- tetragonal Ta3Si (space group P42/n, #86), dilute Te impurity: r2SCAN enthalpy of solution of Te substituting for Si 0.52 eV, enthalpy of solution of Te substituting for Si at the solubility limit 1.38 eV, volume change per Te atom substituting for Si 8.9 Å³